Simulation summary

compound	space group	case	theory	result
Ga4Te3Se	Pm	+4.5% shear strain between [100] and [010]	HSE06+D3(BJ)	lowest optical phonon at the zone centre (negative if imaginary) 49.47 cm⁻¹
TiHfCu₂Ge₄	P4mm, #99	-	PBEsol	lowest optical phonon at the zone centre (negative if imaginary) 96.74 cm⁻¹; resistivity from phonons at 300 K (in the basal plane) 23.06 μΩ cm; resistivity from phonons at 300 K (along c) 37.98 μΩ cm; electron-phonon coupling constant λ 0.407; electrons' mean free path at 300 K 6.176 nm
MgZrZn2	P4/mmm	-	PBEsol	lowest optical phonon at the zone centre (negative if imaginary) 129.1 cm⁻¹
ordered CdS₀.₈Te₀.₂	P3m1, #156	keeping the Hg₅S₄Te lattice	r2SCAN	lowest optical phonon at the zone centre (negative if imaginary) 15.15 cm⁻¹
Cs2PuCl6	P-3m1	+1.6% biaxial strain in the (11-20) plane	PET-OMat-S (machine-learned potential)	lowest optical phonon at the zone centre (negative if imaginary) 24.96 cm⁻¹
Zr₂SnSe₃Te₃	P3m1, #156	keeping the Zr₂TiSe₃Te₃ lattice	r²SCAN+rVV10	lowest optical phonon at the zone centre (negative if imaginary) 17.37 cm⁻¹
Rb₂SeBr₄	I4/mmm, #139	+2% (110) biaxial strain, out-of-plane dimension fixed	SG4	lowest optical phonon at the zone centre (negative if imaginary) 29.05 cm⁻¹; mean electronic relative permittivity 3.137; long-wavelength refractive index (mean over directions) 1.771
NaGaAs	C2/m	at 3 GPa	HSE06	lowest optical phonon at the zone centre (negative if imaginary) 83.22 cm⁻¹
LiCa₂AgBr₆	R3, #146	+3% [11̄00] uniaxial strain	PET-OMat-S (machine-learned potential)	lowest optical phonon at the zone centre (negative if imaginary) 32.77 cm⁻¹
C38-type MnGeAl	-	-	MACE-MPA-0 (machine-learned potential)	lowest optical phonon at the zone centre (negative if imaginary) -54.31 cm⁻¹
Cu₃Ti	Fm3̄m, #225	-	PBEsol	lowest optical phonon at the zone centre (negative if imaginary) 158.9 cm⁻¹
TaIrRhZn	I4̄m2, #119	+1.5% axial strain along [001] at fixed cross-section	PET-OMat-S (machine-learned potential)	lowest optical phonon at the zone centre (negative if imaginary) 113.3 cm⁻¹